crystal	space group	theory	result
La2Au4ZnGa3	P-4m2	DFT (r2SCAN)	electrons per atom (filled shells, La 5d) 2.1; band centre from the Fermi level (filled shells, La 5d) -2.42 eV; electrons per atom (filled shells, La 4f) 0.2; band centre from the Fermi level (filled shells, La 4f) -1.90 eV; electrons per atom (filled shells, Au 5d) 9.5; band centre from the Fermi level (filled shells, Au 5d) -5.08 eV
Zr6CON2	R3	DFT (r2SCAN)	electrons per atom (filled shells, N 2p) 4.1; band centre from the Fermi level (filled shells, N 2p) -4.59 eV
K2MgZr2S6	C2/m	r2SCAN+rVV10	electrons per atom (filled shells, K 3p) 6.0; band centre from the valence band top (filled shells, K 3p) -13.09 eV; electrons per atom (filled shells, Zr 4d) 2.5; electrons per atom (filled shells, S 3p) 4.9; band centre from the valence band top (filled shells, S 3p) -1.95 eV
Ca5Ge3O11	P-1	DFT (r2SCAN)	electrons per atom (filled shells, Ge 4s) 0.5; band centre from the valence band top (filled shells, Ge 4s) -6.39 eV; electrons per atom (filled shells, Ge 4p) 1.0; band centre from the valence band top (filled shells, Ge 4p) -3.48 eV; electrons per atom (filled shells, O 2p) 5.2; band centre from the valence band top (filled shells, O 2p) -1.85 eV
La4Ti5O2S12	Amm2	DFT (r2SCAN)	electrons per atom (filled shells, O 2p) 4.8; band centre from the valence band top (filled shells, O 2p) -5.51 eV; electrons per atom (filled shells, S 3p) 4.6; band centre from the valence band top (filled shells, S 3p) -3.50 eV
AgZnAl2	P2/m	DFT (r2SCAN)	electrons per atom (filled shells, Ag 4d) 9.8; band centre from the Fermi level (filled shells, Ag 4d) -5.92 eV; electrons per atom (filled shells, Zn 3d) 9.9; band centre from the Fermi level (filled shells, Zn 3d) -7.96 eV; electrons per atom (filled shells, Al 3p) 2.5; band centre from the Fermi level (filled shells, Al 3p) -4.23 eV
LaRh2AsP	P4/nmm	DFT (r2SCAN)	electrons per atom (filled shells, La 5d) 2.2; electrons per atom (filled shells, La 4f) 0.2; band centre from the Fermi level (filled shells, La 4f) -2.13 eV; electrons per atom (filled shells, Rh 4d) 8.3; band centre from the Fermi level (filled shells, Rh 4d) -3.07 eV; electrons per atom (filled shells, As 4s) 1.5
TiPd8In2	C2/m	DFT (r2SCAN)	electrons per atom (filled shells, In 5p) 2.0; band centre from the Fermi level (filled shells, In 5p) -3.69 eV
Ta2VS6	Cm	r2SCAN+rVV10	electrons per atom (filled shells, Ta 5d) 3.7; electrons per atom (filled shells, V 3d) 3.8; band centre from the valence band top (filled shells, V 3d) -1.79 eV; electrons per atom (filled shells, S 3p) 4.4; band centre from the valence band top (filled shells, S 3p) -2.90 eV
Na2PdIn2O6	C2/m	DFT (r2SCAN)	electrons per atom (filled shells, O 2p) 4.9; band centre from the valence band top (filled shells, O 2p) -2.15 eV
MgMnF6	R-3	r2SCAN+U	electrons per atom (filled shells, Mn 3d) 4.5; band centre from the valence band top (filled shells, Mn 3d) -3.50 eV; electrons per atom (filled shells, F 2p) 5.6; band centre from the valence band top (filled shells, F 2p) -1.99 eV
Cs11LiMn4O16	I-42m	r2SCAN+U	electrons per atom (filled shells, Cs 5p) 5.9; band centre from the valence band top (filled shells, Cs 5p) -8.07 eV; electrons per atom (filled shells, Mn 3d) 4.8; band centre from the valence band top (filled shells, Mn 3d) -4.13 eV; electrons per atom (filled shells, O 2p) 5.0; band centre from the valence band top (filled shells, O 2p) -2.63 eV
IrPtGe2	P21/m	DFT (r2SCAN)	electrons per atom (filled shells, Ge 4p) 2.7; band centre from the Fermi level (filled shells, Ge 4p) -4.48 eV
C20H24Cl6Sn2	P-1	r2SCAN+rVV10	electrons per atom (filled shells, Cl 3p) 5.4; band centre from the valence band top (filled shells, Cl 3p) -3.23 eV
half-Heusler TiRhSb	F-43m	DFT (r2SCAN)	electrons per atom (filled shells, Sb 5p) 3.7; band centre from the valence band top (filled shells, Sb 5p) -3.44 eV
Sr2Ni4Sn3Ge	P-4m2	DFT (r2SCAN)	electrons per atom (filled shells, Ni 3d) 9.0; band centre from the Fermi level (filled shells, Ni 3d) -1.70 eV; electrons per atom (filled shells, Sn 5s) 1.6; band centre from the Fermi level (filled shells, Sn 5s) -7.61 eV; electrons per atom (filled shells, Sn 5p) 3.2; band centre from the Fermi level (filled shells, Sn 5p) -2.74 eV